First-principles data

Within DFT (r2SCAN), As3Mn4Ni4Sn (Pm) is found to have a calculated energy band gap of 0.0 eV.